Calculated properties

Formula	Space group	System	Functional	Remark	Result
monoclinic GaAl(PO4)2	C2	-	r²SCAN	-	nearest-neighbour P–O distance 1.53 Å; nearest-neighbour Al–O distance 1.74 Å; nearest-neighbour Ga–O distance 1.82 Å
tetragonal LiRhP	P4/nmm	-	r²SCAN	-	V_zz(P) -4.20 ×10²¹ V/m²; P-site field-gradient asymmetry parameter 0.00
trigonal NaTlBaCl6	P312	-	r²SCAN+rVV10	-	volume per atom 29.9 Å3/atom
Y2NbRu5B2	P4/mbm	-	r²SCAN	-	N(E_F) 0.56 per eV per atom
Rb2HgZn2Br6	P-1	-	r²SCAN+rVV10	-	V_zz(Rb) 1.70 ×10²¹ V/m²; Rb-site field-gradient asymmetry parameter 0.49; size of the Rb NMR quadrupolar coupling C_Q 5.48 MHz; highest NQR transition frequency for Rb 2.85 MHz; V_zz(Zn) -5.40 ×10²¹ V/m²; Zn-site field-gradient asymmetry parameter 0.78
CrGe3	P6/mmm	no spin	r²SCAN	-	ρ_calc 6.11 g/cm3; E_coh 3.48 eV per atom; D(E_F) 0.527 per eV per atom
monoclinic KAsOF4	P2_1/c	(001) face, 2 F termination above KF, from the bulk band edges	r²SCAN	-	surface ionisation energy 7.60 eV
trigonal KHgMnBr6	P-31c	-	r²SCAN+U+rVV10	-	Bader partial charge averaged over K sites 0.85 e; Bader partial charge averaged over Hg sites 0.79 e; Bader partial charge averaged over Mn sites 1.42 e; Bader partial charge averaged over Br sites -0.51 e
tetragonal CdBeO2	I-42d	-	r²SCAN	-	formation energy -2.01 eV per atom
Ba4Ti3O10	Fmm2	O vacancy, site 8c at 0 0.07 0.52	r²SCAN with HSE06 band edges	further charges may be stable	ZPL position for hole capture by a center of charge +1 3.28 eV; E_rel (h⁺ capture at q = +1) 0.52 eV; average phonon energy for hole capture in charge state +1 59 meV; lower bound to the Huang-Rhys S factor for hole capture at a centre in charge state +1 8.9; classical hole capture barrier (q = +1) 3.64 eV; emission maximum assuming radiative hole capture by a center of charge +1 2.76 eV
tetragonal HfZn2Sn	P4/mmm	-	r²SCAN+rVV10	-	shear modulus μ 64 GPa; Young modulus 160 GPa
orthorhombic Ca2CuCoN2	Pmmm	-	r²SCAN	-	m_h* (∥ b) 0.66 m_e; hole mass along the a-axis 3.0 m_e
Ge2TeSe	R-3m	-	r²SCAN	-	convex hull distance ΔE_hull 97 meV per atom; E_coh 3.19 eV per atom; ρ_calc 5.99 g/cm3; ΔH_f (incl. SOC) -0.049 eV per atom
rhombohedral MgTlP	R-3m	-	r²SCAN+rVV10	-	N(E_F) including spin-orbit coupling 0.07 per eV per atom
orthorhombic Rb2Mg5As4	Cmcm	substitutional vanadium on the magnesium site, frac. coords [0, 0.36, 0.61], Wyckoff symbol 8f	r²SCAN+rVV10 with HSE06 band edges	-	300 K emission peak width (FWHM) for capture of a CBM electron by the +1 charge state 0.29 eV
SrMnRuAs2	I-4m2	-	r²SCAN	-	shear modulus μ 33.6 GPa; Young modulus 87.6 GPa; Poisson's coefficient ν 0.30; ρ_calc 6.52 g/cm3; bulk modulus (K) 72.2 GPa; universal anisotropy index A^U 0.52